Computed values

r2SCAN+rVV10 with HSE06 band edges predicts that cubic GeTe(100) with a Sr2ZnN2(001) overlayer has a hole barrier from the film into the substrate of 0.00353 eV and an electron barrier from the substrate into the film of 1.34 eV.